PdPtI4 in C2/c by r²SCAN+rVV10 -> total magnetic moment 0.00 μB per formula unit
Fe2CuBe2Al in P4/mmm by DFT-r2SCAN -> total magnetic moment 0.00 μB per formula unit
Ti2GeO3 in Amm2 by r²SCAN+U -> total magnetic moment 0.00 μB per formula unit
FeRe2Sr3O9 in P63mc by PBE+U (remark: another spin order may be lower) -> total magnetic moment 4.23 μB per formula unit
Al2ZrSi in I-4m2 by DFT-r2SCAN -> total magnetic moment 0.00 μB per formula unit
SnRhTe in Pbca by DFT-r2SCAN -> total magnetic moment 0.00 μB per formula unit
Cr3ScLi4Si4O16 in P2 by r²SCAN+U -> total magnetic moment 0.00 μB per formula unit
ZrNiLa2O6 in P4/mmm by DFT-PBE (remark: another spin order may be lower) -> total magnetic moment 0.61 μB per formula unit
PtCr3Zr8 in C222 by DFT-PBEsol (remark: another spin order may be lower) -> total magnetic moment 1.04 μB per formula unit
PbInPt in F-43m by DFT-r2SCAN -> total magnetic moment 0.00 μB per formula unit
PNO4 in P21 by r²SCAN+rVV10 -> total magnetic moment 0.00 μB per formula unit
CsRbPdGe2 in P42/mcm by r²SCAN+rVV10 -> total magnetic moment 0.00 μB per formula unit
CuAsTe in Pnma by DFT-r2SCAN -> total magnetic moment 0.00 μB per formula unit
Cu2LaBS4 in I-42m by DFT-r2SCAN -> total magnetic moment 0.00 μB per formula unit
ScNaRb2Br6 in Fm-3m by r²SCAN+rVV10 -> total magnetic moment 0.00 μB per formula unit
HfNa3F8 in Cmcm by DFT-r2SCAN -> total magnetic moment 0.00 μB per formula unit
VMoNb2O8 in Pm by BLYP (remark: another spin order may be lower) -> total magnetic moment 1.80 μB per formula unit
CoNiK2H6 in P-3m1 by N12-SX (remark: another spin order may be lower) -> total magnetic moment 1.0 μB per formula unit
CsCuO3 in P21/c by r²SCAN+U -> total magnetic moment 0.00 μB per formula unit
MgPbAgF5 in Pm by DFT-r2SCAN -> total magnetic moment 0.00 μB per formula unit
Sr2FeMoO6 in I4/m by r²SCAN+U -> total magnetic moment 4.0 μB per formula unit
Pd2PbO4 in I41/a by DFT-PBE -> total magnetic moment 0.00 μB per formula unit
Co2MnNb in Fm-3m by DFT-r2SCAN -> total magnetic moment 6.0 μB per formula unit
CrTlK2F6 in Fm-3m by DFT-PBEsol (remark: another spin order may be lower) -> total magnetic moment 3.0 μB per formula unit
mercuric chromate (HgCrO4) in Cmcm by DFT-r2SCAN -> total magnetic moment 0.00 μB per formula unit
Li3CsO2 in P63/mmc by DFT-r2SCAN -> total magnetic moment 0.00 μB per formula unit
magnesium tin nitride (MgSnN2) in Pmc21 by r²SCAN+rVV10 -> total magnetic moment 0.00 μB per formula unit
Cu9Mg2Ce in P63/mmc by DFT-r2SCAN -> total magnetic moment 0.00 μB per formula unit
Ba2RhSb2 in Ibam by r²SCAN+rVV10 -> total magnetic moment 0.00 μB per formula unit
Ni3HgCs4F12 in R-3m by HSE03 (remark: another spin order may be lower) -> total magnetic moment 6.0 μB per formula unit
SnKSb in P3m1 by r²SCAN+rVV10 -> total magnetic moment 0.00 μB per formula unit
ZnHfF6 in P42/m by DFT-r2SCAN -> total magnetic moment 0.00 μB per formula unit